First-principles data

Compound	Space group	Functional	Remark	Result
TiTc3	I4/mmm	DFT-r2SCAN	-	heat of formation -0.3 eV/atom
MgBeS2	I-42d	time-dependent LDA	-	main EELS peak energy (TDDFT) 18.3 eV
trigonal Li2Mg3SnTe2	P3m1, trigonal	DFT-HSE06	-	theoretical minimum direct energy gap 1.53 eV
cubic perovskite CsCdF3	Pm-3m	DFT-PBE	without LO-TO splitting	highest phonon wavenumber at q = 0 (without LO–TO splitting) 334 cm⁻¹